PtTe2 (P-3m1) / DFT-PBEsol / volume of the unit cell 72.83 Å³ / number of atoms in the cell 3
Hf3TiO8 (P-43m) / r2SCANh / volume of the unit cell (12 atoms) 127.9 Å³ / volume per atom 10.66 Å³